First-principles data

Calculations on half-Heusler FeTaSb with DFT-r2SCAN yield a longitudinal e_max of 1.82 C/m2, a longitudinal piezoelectric d constant maximised over direction of 10.9 pC/N, a maximum shear piezoelectric coefficient d of 18.9 pC/N, a hydrostatic piezoelectric strain coefficient (magnitude) of 0.0 pC/N, a longitudinal g_max of 32.8 mV m/N and a largest electromechanical coupling k_t² of 3.5 %.